Simulation summary

| Formula | Space group | Functional | Result |
|---|---|---|---|
| Ru3IrGa4 | R-3m | DFT-PBEsol | unit cell volume (hexagonal axes) 324.1 Å³; number of formula units Z 3 |
| MgAu2SnTe4 | I-4 | HISS+SOC | unit cell volume (16 atoms) 515.2 Å³ |
| CsBe2UF8 | R32 | r²SCAN+U | unit cell volume (hexagonal axes) 602.3 Å³; number of atoms in the cell 36 |
| Mg4AuBi | P4/mmm | DFT-r2SCAN | unit cell volume (Z = 1) 146.9 Å³ |
| CdHg2Zn2Se5 | R3m | Stillinger-Weber (force field) | unit cell volume (hexagonal axes) 771.8 Å³; number of atoms in the cell 30 |
| BaSnF6 | R-3m | DFT-PBEsol | unit cell volume (hexagonal axes) 360.9 Å³; number of atoms in the cell 24 |
| YTaO4 | P-4m2 | DFT-PBEsol | unit cell volume (6 atoms) 67.37 Å³; volume per atom 11.23 Å³ |
| LiAuO2 | Pmmm | DFT-r2SCAN | unit cell volume 49.60 Å³; number of formula units Z 1 |